{"compound": "Cm ScAl3N4(010) on Fm-3m Au(111)", "method": "r²SCAN+rVV10", "remark": "this method missed its lab check", "film ε_∞,zz (z along the surface normal)": 4.81}
{"compound": "P42/nmc ZrO2(100), distorted by relaxation, on P-6m2 WC(11-20)", "method": "r²SCAN+rVV10", "remark": "this method missed its lab check", "film ε_∞,zz (z along the surface normal)": 5.26}